DFT results

CoPt$_{2}$Ti (P4/mmm); r2SCAN; absorption of a small sphere in water (400 to 700 nm) 8.0 μm²/μm³; absorption of a small sphere in water (700 to 1350 nm) 2.1 μm²/μm³
Ti5Os (C2/m), (110) surface; r2SCAN; work function 3.40 eV
MnO$_{8}$Sn$_{2}$Sr$_{2}$ (C2/m), temp. 300 K; r2SCAN+U; median free path (heat carriers) 79 nm; median speed (heat carriers) 3.1 km/s; median lifetime (heat carriers) 24 ps
h-BN (P6$_{3}$/mmc), substitutional Al impurity at the B site adjacent to a substitutional Al impurity at the B site (AlB–AlB); HSE06 (remark: Al_B–Al_B(-1) has rearranged away from the named sites); binding energy (positive if they attract) (Al_B(-1) + Al_B(0) → Al_B–Al_B(-1)) 1.21 eV